At the r²SCAN level, Sn7Ge16TaO48 [C2] shows a unit cell volume of 1935 Å³ and a number of atoms in the cell of 144.